compound	space group	functional	result
rhombohedral double perovskite Ba₂BiSbO₆	-	r2SCAN	electron band mass 0.37 mₑ
RbGaP	C2/m, no. 12	LDA	formation energy per atom -0.48 eV atom⁻¹